Calculated properties

Crystal, Space group, System, Theory, Remark, Result, experimental value
"film of Hf₂N₂S(01-11) (P-3m1) on TiO₂(101) (P4₂/mnm), coincidence cell 2", -, -, r2SCAN+rVV10 with HSE06 band edges, -, valence band offset ΔE_v (positive if lower in TiO₂) 1.99 eV; conduction band offset ΔE_c (positive if lower in TiO₂) 0.362 eV, -
Sr2ZnGe, P21/m, -, r2SCAN, -, cell volume per atom 29.8 A^3/atom, -
Ag₃AlS₄, #7, -, LDA, doubtful: it includes the strain energy of another functional's geometry, E − E(I-42m ordering) 3.546 meV atom⁻¹, -
Ti₇TaC₈, #225, "neutral vacancy on the C sublattice, 8c site (0.25, 0.25, 0.25), under C-rich conditions", r2SCAN, -, unrelaxed formation energy E_f 1.55 eV; ΔM_tot 0.0 Bohr magnetons, -
LiBa₂B₅O₁₀, #11, -, r2SCAN shifted to the HSE06 gap, -, "direct optical absorption onset E_onset at 1 μm⁻¹ 7.19 eV; calculated blueshift of the absorption onset from the bandgap 0.52 eV; direct optical absorption onset E_onset at 10 μm⁻¹ 8.12 eV; direct-transition absorption coefficient α(589 nm) 0.00 per μm; ideal solar cell efficiency η (thickness L = 0.5 μm, direct absorption) 0.0 %", -
ScCo₄Ga₃, #123, -, r2SCAN with spin–orbit coupling, -, Co orbital moment for magnetization along the c axis 0.029 Bohr magnetons, -
half-Heusler LiZnAs, F-43m, -, r2SCAN, -, conduction-band density-of-states effective mass 0.093 m_e; electron effective density of states (Nc) at 300 K 7.1e+17 cm⁻³; ΔE to next CB 2.27 eV; m_h* 0.35 m_e; valence band DOS mass 1.2 m_e; effective density of states for holes at T = 300 K 3.4e+19 cm⁻³, -
Ti₆GeSb₂, #189, -, r2SCAN, -, G 60.6 GPa; elastic modulus 157 GPa; Poisson ratio (ν) 0.29; density ρ 6.19 g/cc; incompressibility K 126 GPa; universal anisotropy index (5G_V/G_R + K_V/K_R − 6) 0.08, -
Ca₅Ni₂As, #140, -, r2SCAN, -, (ρλ)_max (worst transport axis) 112 ×10⁻¹⁶ Ω m², -
Zr₂TaAu, #47, -, r2SCAN, -, "Drude plasma frequency 4.82 eV; v_F,rms 4.67 ×10⁵ m/s; interconnect figure of merit ρλ 10.4 ×10⁻¹⁶ Ω m²; lowest plasma frequency ω_p 4.26 eV; ħω_p (max) 5.64 eV; resistivity × MFP along the best axis 7.46 ×10⁻¹⁶ Ω m²", -
Sr2ThZrN4, P2/m, -, r2SCAN shifted to the HSE06 gap, -, refractive index at 17° from [001] at a wavelength of 589 nm 2.84; n(589 nm) at 36° from the a axis 2.92; refractive index at 589 nm for light polarized along b 3.13, -
LuCo4B4, P42/nmc, -, r2SCAN, -, single-crystal elastic constant C11 443 GPa; single-crystal elastic constant C12 162 GPa; single-crystal elastic constant C13 119 GPa; single-crystal elastic constant C33 495 GPa; single-crystal elastic constant C44 73.0 GPa; single-crystal elastic constant C66 151 GPa, -
CaMg₂Pt₃, #123, -, PBEsol, -, lowest Γ-point phonon frequency excluding acoustic modes (imaginary reported as negative) 63.05 1/cm, -
TiFeRuSi, #216, "H interstitial defect, growth conditions most conducive to defect formation", r2SCAN with HSE06 band edges, -, formation energy at the VBM for charge state +1 1.46 eV; formation energy at the VBM for charge state 0 2.83 eV, -
Sr₅Ag₂Zn, #140, -, r2SCAN, -, cell volume per atom 36.0 A^3/atom, -
CoFeF₅, #71, -, r2SCAN+U, -, density ρ 3.82 g/cc, -
MgCd₄Se₂Te₃, #160, P = 6 GPa, PBEsol, -, cell volume per atom 28.3 A^3/atom, -
RuCuAl, #107, -, r2SCAN+rVV10, -, cell volume per atom 12.8 A^3/atom, -
NaCaBiO4, P4122, "metal: Na, role: anode", r2SCAN, -, "average potential for sodium uptake down to 0.05 V 0.94 V; sodium storage capacity with a lower cutoff voltage of 0.05 V 638 mAh/g; ΔV/V (Na half-cell, discharged to 0.05 V) 153 %", -
HfS₃, #11, "Co substituting for Hf, 1/8 substitution", HSE06, doubtful, calculated largest energy gap near the Fermi level 0.750 eV, "undoped HfS3 (ZrSe3 type, P21/m): optical gap 2.8 eV (optical absorption)"
TiV3B4, Pmm2, -, r2SCAN, -, heat of formation -0.91 eV atom⁻¹, -
CaAg₃Ga₂, #65, -, r2SCAN, -, color coordinate L* 82; CIELAB a* 4; CIELAB b* 0.00; C*_ab 4, -
Rb₃K₂IrO₆, #12, -, HSE06, -, magnitude of the largest Ir magnetic moment within atomic spheres 0.81 Bohr magnetons; magnitude of the largest O magnetic moment within atomic spheres 0.26 Bohr magnetons, -
HfMn4Ni15, P4/mmm, -, r2SCAN, -, heat of formation -0.24 eV atom⁻¹, -